Calculated properties

Calculations on Sc2S3 in Immm with DFT-r2SCAN yield a net magnetic moment of 0.00 μB per formula unit.

With DFT-r2SCAN, we obtain for Mo2Al3B2 in Cmmm a net magnetic moment of 0.00 μB per formula unit.

Calculations on V3W5Cu2 in P-1, No. 2 with DFT-r2SCAN (remark: the magnetic order is undecided) yield a net magnetic moment of 0.34 μB per formula unit.

With optB88-vdW, we obtain for W3Pt6Co2Cu in Cmmm (remark: another spin order may be lower) a net magnetic moment of 4.37 μB per formula unit.

With DFT-r2SCAN, we obtain for Y5Pd2 in C2/c, No. 15 a net magnetic moment of 0.32 μB per formula unit.

Calculations on KB2PO6 in Fdd2, No. 43 with DFT-r2SCAN yield a net magnetic moment of 0.00 μB per formula unit.

Calculations on HfVSe4 in P2/m, No. 10 with DFT (LDA) yield a net magnetic moment of 0.98 μB per formula unit.

With r2SCAN+rVV10, we obtain for NiAu4S3 in P2, No. 3 a net magnetic moment of 0.00 μB per formula unit.

With DFT-r2SCAN, we obtain for MnNiCuIn in F-43m, No. 216 a net magnetic moment of 4.25 μB per formula unit.

With DFT-r2SCAN, we obtain for ZrMnAu2 in P21/m, No. 11 a net magnetic moment of 0.00 μB per formula unit.

Calculations on Hf8N in Pnnm, No. 58 with DFT-r2SCAN yield a net magnetic moment of 0.00 μB per formula unit.

With DFT-HSE06, we obtain for MnRh2WO8 in P2/m, No. 10 (remark: another spin order may be lower) a net magnetic moment of 3.05 μB per formula unit.

Calculations on Th2SnH4 in I4/mcm, No. 140 with DFT-r2SCAN yield a net magnetic moment of 0.00 μB per formula unit.

Calculations on Co4AgFe in Pmm2, No. 25 with DFT-PBEsol (remark: another spin order may be lower) yield a net magnetic moment of 9.13 μB per formula unit.

Calculations on Tb2Mn2O5 in Cm with DFT-r2SCAN (remark: 4f moments left out) yield a net magnetic moment of 0.00 μB per formula unit.

Calculations on La2V2Ge3 in C2/m with DFT-r2SCAN yield a net magnetic moment of 0.00 μB per formula unit.

With DFT-r2SCAN, we obtain for Mn3FeRh2As3 in Amm2, No. 38 a net magnetic moment of 9.31 μB per formula unit.

Calculations on hexagonal FeGe in P6/mmm with r2SCAN+SOC (remark: other calculations of this phase find no net moment) yield a net magnetic moment of 2.27 μB per formula unit.

With DFT-r2SCAN, we obtain for AgBi2S3Cl in P21/m, No. 11 a net magnetic moment of 0.00 μB per formula unit.

With DFT-r2SCAN, we obtain for SrMgZn2O4 in Cm, No. 8 a net magnetic moment of 0.00 μB per formula unit.

With DFT-PBEsol, we obtain for Ba2CrO3F in P4/nmm, No. 129 (remark: other calculations of this phase find no net moment) a net magnetic moment of 3.00 μB per formula unit.

With r2SCAN+D4, we obtain for rhombohedral Sb2Te3 in R-3m, No. 166 a net magnetic moment of 0.00 μB per formula unit.

With r2SCAN+rVV10, we obtain for AuInMoS4 in P-1 a net magnetic moment of 0.00 μB per formula unit.

Calculations on TlCuHfTe3 in Cmcm, No. 63 with r2SCAN+rVV10 yield a net magnetic moment of 0.00 μB per formula unit.

Calculations on BaZn4O5 in P1, No. 1 with DFT-r2SCAN yield a net magnetic moment of 0.00 μB per formula unit.

With DFT-r2SCAN, we obtain for Ca2AgSi3 in Fmmm, No. 69 a net magnetic moment of 0.00 μB per formula unit.

With DFT-r2SCAN, we obtain for ScB3O6 in C2, No. 5 a net magnetic moment of 0.00 μB per formula unit.

With PW91, we obtain for FePd6In in P4/mmm a net magnetic moment of 4.24 μB per formula unit.

Calculations on La3BiThO4Te in P4mm, No. 99 with DFT-HSE06 yield a net magnetic moment of 0.00 μB per formula unit.

Calculations on CrCd3 in Pm-3m, No. 221 with r2SCAN+SOC (remark: not the ground state) yield a net magnetic moment of 4.09 μB per formula unit.

With DFT-r2SCAN, we obtain for CoPdNi2N in P4/mmm, No. 123 (remark: not the ground state) a net magnetic moment of 0.61 μB per formula unit.

Calculations on La21Mn8Sn7C12 in Fm-3m, No. 225 with DFT-r2SCAN (remark: the magnetic order is undecided) yield a net magnetic moment of 0.00 μB per formula unit.